DFT results

At the r2SCAN+U level, VPO4 [Pnma] shows a field gradient Vzz (V) of 5.71 ×10²¹ V/m², a field gradient's asymmetry (V) of 0.85, a quadrupole coupling size (V) of 7.18 MHz, a highest NQR line (V) of 1.42 MHz, a field gradient Vzz (P) of 2.11 ×10²¹ V/m² and a field gradient's asymmetry (P) of 0.79. According to r2SCAN+rVV10, the (100) surface plane of Mn₂NbSi [Fm3̄m, cubic] has a surface energy of 2.05 J/m2. According to HSE12s, the (112̄0) surface plane of MgCuP [P6₃mc, hexagonal] (5.9 Å film) (remark: doubtful: the cells may differ in a second way, such as a distortion that only some of them made, so their differences needn't come from the stated change) has a surface ionization energy of 5.19 eV. At the r²SCAN level, Rb2KCaF5 [P4/mmm] shows an electron mass (in the ab plane) of 0.55 m_e and an electron mass (along c) of 0.74 m_e. At the r2SCAN+rVV10 with HSE06 band edges level, the iridium triarsenide (100)/magnesium oxide (100) heterointerface shows a valence offset (film less substrate) of 2.05 eV and a conduction offset (film less substrate) of -3.91 eV. According to r²SCAN, YCo2Ge2 [I4/mmm] (-3% biaxial strain in the (001) plane) has a lowest optical phonon at the zone centre (negative if imaginary) of 151.3 cm⁻¹. At the HSE level, a neutral Va_{Zn} center (8-fold site) in Ca₂AgZn₅ [P2₁/m, monoclinic] (32-atom cell) shows a density of states within about 0.4 eV of the Fermi level of 0.396 states/eV per atom. At the r2SCAN+D4 level, C₁₀H₆Br₂AgI₄N₂ [P1̄, triclinic] shows a density of states within about 0.4 eV of the Fermi level of 0.113 states/eV per atom. According to r²SCAN, La₂Ir₂Sn [C2/c, monoclinic] has an electrons per atom (filled shells, Sn 5s) of 1.3, a band centre from the Fermi level (filled shells, Sn 5s) of -7.98 eV, an electrons per atom (filled shells, Sn 5p) of 2.7 and a band centre from the Fermi level (filled shells, Sn 5p) of -2.99 eV. At the HSE level, the (112̄0) surface plane of CsAcTe₂ [R3̄m, rhombohedral] (4.8 Å film) shows a surface electron affinity of 2.19 eV. According to r²SCAN, Mg₂RuB₆ [Pbam, orthorhombic] has a shear modulus of 136 GPa, a Young's modulus of 332 GPa, a Poisson ratio of 0.22, a density of 4.24 g/cm³, a hydrostatic bulk modulus of 195 GPa and a universal anisotropy index of 0.22. At the r²SCAN level, RuNb₃(PO₄)₆ [R3, rhombohedral] shows an energy above hull of 0.0 meV/atom, a cohesive energy of 5.81 eV/atom and a density of 3.31 g/cm³. According to HSE, Ag₃TaS₄ [P4̄3m, cubic] has a magnetic moment of 0.00 μB/atom. At the r2SCAN+rVV10 level, C₁₄H₈Br₂S₂ [C2/c, monoclinic] shows an electron density of states mass of 1.2 m_e, an effective density of conduction states at 300 K of 3.1e+19 per cm³, a distance to the next conduction band of 0.06 eV, a hole mass of 2.9 m_e, a hole density of states mass of 2.8 m_e and an effective density of valence states at 300 K of 1.2e+20 per cm³. According to r2SCAN+rVV10, La₂Fe₃ [P3̄m1, trigonal] has a plasma frequency of 2.27 eV, a rms Fermi velocity of 2.15 ×10⁵ m/s, a resistivity times mean free path of 23.6 ×10⁻¹⁶ Ω m², a lowest plasma frequency of 1.28 eV, a highest plasma frequency of 2.62 eV and a resistivity times mean free path along best axis of 18.0 ×10⁻¹⁶ Ω m². At the r²SCAN level, YMg₄Pt₁₅ [P4/mmm, tetragonal] shows a states at the Fermi level per eV per atom of its element (Y 4d) of 0.42 and a states at the Fermi level per eV per atom of its element (Pt 5d) of 0.90.